Calculated properties

At the r²SCAN0 level, ordered AlAs₀.₄Sb₀.₆ in Imm2, orthorhombic shows a theoretical band gap of 2.39 eV. At the r²SCAN+rVV10 level, Sr₂ZnAsP in Cmc2₁, orthorhombic shows a band-gap shift per unit pressure of 52.1 meV/GPa, a theoretical ∂E_g/∂(ln V) of -2.64 eV, a theoretical rate of change of the minimum vertical gap with the natural logarithm of volume of -2.64 eV and a hydrostatic bulk modulus of 50.5 GPa. At the r²SCAN with spin–orbit coupling level, electrons as charge carriers in Bi₄As₂S₃ in P-3m1, trigonal (remark: The undoped crystal's own electrons and holes change the coefficient by 10 μV/K or more up to 10¹⁹ per cm³ at 300 K, up to 10²⁰ at 600 K and up to 10²⁰ at 900 K, and the second set's often at heavier doping and lower temperature too. Those values, of which some even have their sign reversed, hang on the gap, and on giving electrons and holes the same relaxation time. r2SCAN usually makes a gap too narrow. HSE06 gives these bands a gap of 0.10 eV) shows a thermoelectric power at 900 K and a carrier density of 1e+20 cm⁻³ of -64 μV K⁻¹. At the r²SCAN+U level, CaMnF₅ in C2/c, monoclinic shows a ⟨V_Bader⟩(Ca) of 11.9 Å3, a ⟨V_Bader⟩(Mn) of 7.5 Å3 and a ⟨V_Bader⟩(F) of 16.2 Å3.